First-principles data

LiAlC in R-3m was studied in HSE06, where its computed band gap equals 1.7 eV.
Sc2InGaN4 in P21/m, monoclinic (-2.4% (001) biaxial strain, out-of-plane dimension fixed) was studied in PBE0, where its computed band gap equals 3.3 eV.